Computed values

1. Tm-Au-Sn compound TmAuSn in F-43m, cubic, hole transport: r2SCAN + spin-orbit coupling (remark: The undoped crystal's own electrons and holes change the coefficient by 10 μV/K or more up to 10²⁰ per cm³ at 300 K, up to 10²⁰ at 600 K and up to 10²⁰ at 900 K, and the second set's often at heavier doping and lower temperature too. Those values, of which some even have their sign reversed, hang on the overlap, and on giving electrons and holes the same relaxation time. r2SCAN can close a real gap. In the DFT code and without spin-orbit coupling, HSE06 gives these bands a gap of 0.19 eV) Seebeck coefficient at 900 K and a carrier concentration of 1e+18 cm⁻³ -39 μV K⁻¹, Seebeck coefficient at 900 K and a carrier concentration of 1e+19 cm⁻³ -35 μV K⁻¹, Seebeck coefficient at 900 K and a carrier concentration of 1e+20 cm⁻³ 12 μV K⁻¹, Seebeck coefficient at 900 K and a carrier concentration of 1e+21 cm⁻³ 69 μV K⁻¹
2. Tl3TaS4 in I-43m, holes: r2SCAN + spin-orbit coupling Seebeck coefficient at 900 K and a carrier concentration of 1e+18 cm⁻³ 797 μV K⁻¹, Seebeck coefficient at 900 K and a carrier concentration of 1e+19 cm⁻³ 599 μV K⁻¹, Seebeck coefficient at 900 K and a carrier concentration of 1e+20 cm⁻³ 401 μV K⁻¹, Seebeck coefficient at 900 K and a carrier concentration of 1e+21 cm⁻³ 206 μV K⁻¹
3. Cu2GaBS4 in I-4, electrons: HSE06 + spin-orbit coupling Seebeck coefficient at 900 K and a carrier concentration of 1e+18 cm⁻³ -678 μV K⁻¹, Seebeck coefficient at 900 K and a carrier concentration of 1e+19 cm⁻³ -481 μV K⁻¹, Seebeck coefficient at 900 K and a carrier concentration of 1e+20 cm⁻³ -294 μV K⁻¹, Seebeck coefficient at 900 K and a carrier concentration of 1e+21 cm⁻³ -141 μV K⁻¹
4. chalcostibite copper antimony disulphide in Pnma, orthorhombic, n-type carriers: HSE06 + spin-orbit coupling Seebeck coefficient at 900 K and a carrier concentration of 1e+18 cm⁻³ -744 μV K⁻¹, Seebeck coefficient at 900 K and a carrier concentration of 1e+19 cm⁻³ -546 μV K⁻¹, Seebeck coefficient at 900 K and a carrier concentration of 1e+20 cm⁻³ -348 μV K⁻¹, Seebeck coefficient at 900 K and a carrier concentration of 1e+21 cm⁻³ -156 μV K⁻¹